Calculated properties

r2SCAN with HSE06 band edges run on Hf₃O₃N₂ (space group Cmcm, orthorhombic), C_{N} defect, at the defect's most favorable μ limit finished: defect formation energy at the valence band maximum (q = 0) = 3.31 eV, defect formation energy at the valence band maximum (q = -1) = 4.72 eV
r2SCAN+U run on UCs₂I₂Br₄ (space group I4/mmm, tetragonal) finished: modulus of the U atomic spin moment with SO coupling = 1.81 μB, total spin magnetic moment with spin-orbit coupling = 1.88 μB per formula unit
r²SCAN run on Al₃Sc₅ (space group I4/mmm, tetragonal) finished: mean atomic volume = 20.7 Å³ per atom
r²SCAN run on HfNb3In2 (space group P1), -3% biaxial strain in the (001) plane, other dimensions held finished: mean nearest-neighbour distance = 2.833 Å, smallest first-neighbour distance of hafnium = 2.849 Å, longest Hf bond length in the first coordination shell = 3.554 Å
r²SCAN run on GaPd₂Y₂ (space group Immm, orthorhombic) finished: E_f = -0.90 eV atom⁻¹
HSE06 run on Ca₂SrSe₃ (space group P3̄m1, trigonal), Seᵢ defect finished: (2+/+) double donor level above the valence band = 0.11 eV, (2+/+) double donor level below the conduction band = 2.85 eV, (+/0) donor level above the valence band = 0.28 eV, (+/0) donor level below the conduction band = 2.68 eV
r2SCAN+rVV10 run on Cr₂AlC (0001)/Mg (0001) stack finished: work per unit area to separate the interface into two free surfaces = 2.83 J/m², shortest distance across the interface = 2.60 Å, contact potential difference V_CPD = 0.859 eV
HSE06 run on stannite SnMnCu₂Se₄, (001) plane strained biaxially by +1% finished: maximum spin magnetic moment on a single atom = 4.559 μB, E_strain = 0.962 meV atom⁻¹, average in-plane stress (σ_xx + σ_yy)/2 (tensile > 0) = 0.632 GPa
PBEsol run on Mg₅Cd₂Te₇ (space group R3m, rhombohedral) finished: hole conductivity effective mass (directional harmonic mean) = 0.404 mₑ
r²SCAN run on Mg2AgSb (space group Fm-3m) (remark: without LO-TO splitting) finished: highest phonon wavenumber at q = 0 (without LO–TO splitting) = 189 cm^-1
HSE06 run on ordered W₀.₅Mo₀.₅Al (space group Cmmm, orthorhombic) finished: density of states N(E) averaged over approximately E_F ± 0.2 eV = 0.460 states/eV per atom, Fermi velocity averaged over the Fermi surface = 8.128 10⁵ m/s
r²SCAN run on NbPtZn (space group Immm) finished: elastic constant C44 = 49.3 GPa, elastic constant C55 = 97.3 GPa, elastic constant C66 = 57.7 GPa
r2SCAN+rVV10 run on In₂FeTeSe₃ (space group P1, triclinic), T/K = 300 finished: frequency below which phonons contribute 50% of κ_L = 30 cm^-1, frequency below which phonons contribute 90% of κ_L = 56 cm^-1
MACE-MPA-0 (machine-learned potential) run on BiPd₂ (space group Cmc2₁, orthorhombic) finished: mean atomic volume = 19.4 Å³ per atom
r2SCAN+rVV10 run on AgRb₆I₅ (space group C2/m, monoclinic) finished: E above hull = 52 meV atom⁻¹, cohesive energy per atom = 2.66 eV atom⁻¹, mass per unit volume = 3.60 g cm⁻³, formation energy with SOC = -1.361 eV atom⁻¹
optB86b-vdW run on PdCaSi₂Ge (space group I4mm, tetragonal) finished: density of states N(E) averaged over approximately E_F ± 0.2 eV = 0.308 states/eV per atom
r2SCAN+U run on UCdTlCl₆ (space group P3̄1c, trigonal) finished: U magnetic moment = 2.72 μB
HSE06 run on bixbyite In2O3 (space group Ia-3), Mg on In's site next to a vacancy of In (remark: Mg_In–v_In(+2) can rearrange into a lower defect; the host may rearrange around Mg_In–v_In(+2)) finished: magnetic moment (q = +2) = 4 μB
r2SCAN+rVV10 run on C₄₂H₂₂N₈O₂ (space group C2, monoclinic) finished: mean atoms-in-molecules (AIM) basin volume for C = 9.7 Å^3, mean atoms-in-molecules (AIM) basin volume for H = 6.3 Å^3, mean atoms-in-molecules (AIM) basin volume for O = 16.1 Å^3, mean atoms-in-molecules (AIM) basin volume for N = 23.2 Å^3
r²SCAN run on Mg3ZnO4 (space group Pmmm), at 12 GPa finished: directionally averaged lattice thermal conductivity κ_L at 300 K = 33.83 W m⁻¹ K⁻¹, mean phonon thermal conductivity κ_ph at 300 K, excluding phonon-isotope scattering = 35.81 W m⁻¹ K⁻¹
HSE06 run on In₅NP₄ (space group Imm2, orthorhombic) finished: calculated smallest valence-to-conduction band gap at the same k-point = 0.387 eV
r²SCAN run on double perovskite MoZnBa₂O₆ finished: shear elastic modulus = 62.9 GPa, tensile modulus = 164 GPa, Poisson's ratio σ = 0.31, mass per unit volume = 6.62 g cm⁻³, B = 141 GPa, universal elastic anisotropy index = 0.94
PBEsol run on Ni₂Co₃Ba (space group P6/mmm, hexagonal) finished: E_f = 0.29 eV atom⁻¹
r²SCAN run on MnCoMg₃₀O₃₂ (space group P4/mmm, tetragonal) finished: mean-field transition temperature T_MF = 178 K, θ_CW = -150 K, spin-wave bandwidth = 32 meV
r²SCAN run on GaMn₄Ta₃ (space group P4/mmm, tetragonal) finished: electron occupation of the 5d subshell per tantalum atom = 4.0, normalized first moment of the occupied Ta 5d projected density of states about E_F = -2.81 eV, electron occupation of the 3d subshell per manganese atom = 5.8, normalized first moment of the occupied Mn 3d projected density of states about E_F = -2.41 eV, electron occupation of the 4s subshell per gallium atom = 1.2, normalized first moment of the occupied Ga 4s projected density of states about E_F = -7.29 eV
optB88-vdW run on BiLiSr (space group P6₃/mmc, hexagonal) (remark: without LO-TO splitting) finished: highest phonon wavenumber at q = 0 (without LO–TO splitting) = 359 cm^-1
r2SCAN+rVV10 run on YAlSe3 (space group Pm) finished: E above hull = 64 meV atom⁻¹, cohesive energy per atom = 4.77 eV atom⁻¹, mass per unit volume = 3.78 g cm⁻³
r2SCAN+rVV10 with HSE06 band edges run on ordered Hg₀.₅Cd₀.₅S (space group Pmn2₁, orthorhombic), Fe_{Cd} defect, at the defect's most favorable μ limit finished: defect formation energy at mid-gap = 0.08 eV
r²SCAN run on Al₂PtRhCo₂Mn₂ (space group P4̄m2, tetragonal) finished: principal component of the electric field gradient at the manganese site = 0.05 ×10²¹ V/m², Rh quadrupolar asymmetry parameter η_Q = 0.00
PBEsol run on Bi₂CuBa₂Li (space group P6̄m2, hexagonal) (remark: without LO-TO splitting) finished: highest phonon wavenumber at q = 0 (without LO–TO splitting) = 355 cm^-1
r²SCAN run on CuFeLaSi₂ (space group I4̄m2, tetragonal) finished: E_f = -0.54 eV atom⁻¹
r2SCAN+U shifted to the HSE06 gap run on Ba5Nd8Mn4O21 (space group I4/m) finished: ordinary index n_o at 589 nm (E ⊥ c) = 2.08, index of refraction for c-polarized light (589 nm) = 2.04